Computed values

Mo2NbNi (space group Fm-3m, no. 225) was studied in PBE, where its cell volume equals 243.3 Å³, its number of atoms in the cell equals 16 and its volume per atom equals 15.20 Å³.
Within HSE06, Cd2PbSeTe2 (space group P3m1, no. 156) is found to have a cell volume of 439.9 Å³, a number of formula units Z of 2 and a volume per atom of 36.65 Å³.
Within r2SCAN, Hf4Ta4MnRu7 (space group P-43m) is found to have a cell volume of 256.6 Å³ and a number of formula units Z of 1.
Al3InP2Sb2 (space group P3m1, no. 156) was studied in r2SCAN, where its cell volume equals 209.2 Å³, its number of formula units Z equals 1 and its volume per atom equals 26.14 Å³.
Within HSE06, ordered AgIn0.5Ga0.5O2 (space group P-3m1, no. 164) is found to have a cell volume of 107.6 Å³ and a number of atoms in the cell of 8.
Within r2SCAN+U+rVV10, LiTlMoCl6 (space group C2) is found to have a cell volume of 483.1 Å³ and a number of atoms in the cell of 18.
Ba2O6PbZr (space group P4/mmm, no. 123) was studied in PET-OMAD-S+D3(BJ) (machine-learned potential), where its cell volume equals 148.8 Å³ and its number of formula units Z equals 1.
La4RhPd (space group P4/mcc) was studied in PBEsol, where its cell volume equals 322.4 Å³ and its number of atoms in the cell equals 12.
Cs2Ni2S4U (space group C2/m, no. 12) was studied in r2SCAN, where its cell volume equals 440.1 Å³ and its number of formula units Z equals 2.
Within MACE-MPA-0 (machine-learned potential), HfSnO4 (space group P4/mmm) is found to have a cell volume of 66.18 Å³ and a number of atoms in the cell of 6.
K2O11V4 (space group C2/m, no. 12) was studied in r2SCAN+rVV10, where its cell volume (34 atoms) equals 443.4 Å³.
AgCuSn2 (space group P-3m1) was studied in r2SCAN, where its cell volume equals 83.40 Å³ and its number of formula units Z equals 1.